DFT results

| compound | space group | method | result |
|---|---|---|---|
| TlGa3AlAs5 | #160 | GFN1-xTB (tight binding) | unit cell volume (hexagonal axes, Z = 3) 762.4 Å³ |
| VW2B2 | #127 | HISS+SOC | unit cell volume 106.1 Å³; number of atoms in the cell 10 |
| WAlN2 | P3m1 | PET-OMAD-S (machine-learned potential) | unit cell volume 88.52 Å³; number of atoms in the cell 8 |
| Ag2CuIn | P4/mmm | PET-OMat-S (machine-learned potential) | unit cell volume (Z = 1) 69.85 Å³ |
| Hg2Zn5S6Te | #160 | Stillinger-Weber (force field) | unit cell volume (hexagonal axes, 42 atoms) 949.1 Å³; volume per atom 22.60 Å³ |
| LaAgSeSO8 | P3m1 | GGA-PBEsol | unit cell volume (Z = 1) 186.9 Å³ |
| Cu3VS3Se | #160 | r2SCAN+SOC | unit cell volume (hexagonal axes) 479.3 Å³; number of atoms in the cell 24 |
| KRh4O8 | #87 | GGA-PBE | unit cell volume (26 atoms) 316.7 Å³; volume per atom 12.18 Å³ |
| ZrTaAlC | #164 | r²SCAN | unit cell volume 125.8 Å³; number of atoms in the cell 8 |
| Li2Tl2STe3 | #5 | MACE-MPA-0 (machine-learned potential) | unit cell volume 505.3 Å³; number of atoms in the cell 16 |
| PtRuTe4 | #14 | r2SCAN+rVV10 | unit cell volume 276.7 Å³; number of atoms in the cell 12 |
| rock salt HfN | #225 | GGA-PBEsol | unit cell volume 91.20 Å³; number of atoms in the cell 8; volume per atom 11.40 Å³ |
| stannite Ag2CdSnSe4 | - | B1WC | unit cell volume 433.0 Å³; number of atoms in the cell 16 |
| HfZr2PtAu2Al3 | #38 | SevenNet-0 (machine-learned potential) | unit cell volume (Z = 2) 334.1 Å³ |
| TiN | P63/mmc | GFN1-xTB (tight binding) | unit cell volume (Z = 4) 78.56 Å³ |
| Sr2AlO3F | #129 | r²SCAN | unit cell volume (14 atoms) 183.3 Å³; volume per atom 13.09 Å³ |